Calculated properties

Q: What does r2SCAN+U give for V₃O₅ in No. 36?
A: The volumetric mass density is 4.30 g/cm³.
As measured, V3O5 (low-temperature phase, P2/c) has a density of 4.72 g/cm³ (298 K, calculated from X-ray cell).